Ca2ZrO4 (#55) / HSE06 hybrid DFT / calculated energy band gap: 5.51 eV
LaIn2Bi (#123) / r2SCAN+rVV10 (remark: metallic, and in good metals electrons carry most of the heat) / ratio of bulk to shear moduli (K/G): 2.28 / longitudinal speed of sound: 3.21 km s⁻¹ / transverse elastic wave velocity vt: 1.69 km s⁻¹ / mean acoustic wave velocity: 1.89 km s⁻¹ / ΘD: 185 K / minimum lattice thermal conductivity κ_min: 0.40 W/mK
Ga5As3S3 (#25), T = 600 K / r2SCAN meta-GGA / single-grain lattice thermal conductivity κl (a axis, 100 nm grain): 5.5 W/mK / intragranular κ_lat along the b axis (grain size 100 nm): 2.0 W/mK / c-axis κph within one 100 nm crystallite: 2.9 W/mK
C7H6N4Te3 (#2) / DFT-LDA / reciprocal of the direction-averaged inverse hole effective mass: 1.459 m0
SrNb2O6 (#12) / r2SCAN meta-GGA (remark: without LO-TO splitting) / highest-frequency Γ mode without LO–TO splitting: 858 1/cm
B2 RuAl (Pm-3m) / WC / DOS within ~0.4 eV of EF: 0.771 states/eV per atom
ZrPd6Te (P4/mmm) / r2SCAN meta-GGA / Im ε_inter at ħω = 0.5 eV: 61 / Im ε_inter at ħω = 0.75 eV: 31 / Im ε_inter at ħω = 1 eV: 25 / Im ε_inter at ħω = 1.25 eV: 23 / Im ε_inter at ħω = 1.5 eV: 17 / Im ε_inter at ħω = 2 eV: 24
BaAg2GeF8 (#10) / r2SCAN meta-GGA / bulk modulus B: 41 GPa
Pd5Ga2Ge (#55) / r2SCAN meta-GGA / 4s-projected electron count per Ge site in the occupied bands: 1.4 / normalized first moment of the occupied Ge 4s projected density of states about EF: -9.79 eV / 4p-projected electron count per Ge site in the occupied bands: 2.7 / normalized first moment of the occupied Ge 4p projected density of states about EF: -4.49 eV
chalcopyrite AgInSe2, Va(Se) center / r2SCAN+rVV10 with HSE06 band edges / charge-state transition level (2+/0) referenced to the VBM: 0.17 eV / charge-state transition level (2+/0) under the CBM: 0.76 eV
ordered Mg0.375Cd0.25Zn0.375O (#8), Va(Zn) (q = 0) center (site 3 of 3), simulation box of 32 atoms / HSE06 hybrid DFT (remark: doubtful) / calculated largest eigenvalue gap in the neighborhood of the Fermi level: 1.055 eV
P-43m Cu3NbS4(110) on I-42d CuInS2(110) / r2SCAN+rVV10 / ideal work of separation: 0.738 J/m2 / shortest distance across the interface: 2.19 Å
La6Ir3As (#11) / r2SCAN meta-GGA / 4s-projected electron count per As site in the occupied bands: 1.6 / normalized first moment of the occupied As 4s projected density of states about EF: -10.42 eV / 4p-projected electron count per As site in the occupied bands: 3.8 / normalized first moment of the occupied As 4p projected density of states about EF: -2.43 eV
ScU3Cu8Si8 (#107), (001) in-plane biaxial strain of +3% / GGA-PBEsol / net magnetization: 0.31 μ_B/atom
DyWO4Br (#2) / r2SCAN meta-GGA (remark: 4f levels left out) / hull distance: 0.0 meV/atom / density: 6.52 g/cm3 / formation energy E_f calculated with spin–orbit coupling (SOC): -2.739 eV atom⁻¹
CaAg9Bi2 (#166) / r2SCAN meta-GGA / mean atoms-in-molecules (AIM) basin volume for Ca: 15.4 Å3 / mean atoms-in-molecules (AIM) basin volume for Ag: 20.0 Å3 / mean atoms-in-molecules (AIM) basin volume for Bi: 29.1 Å3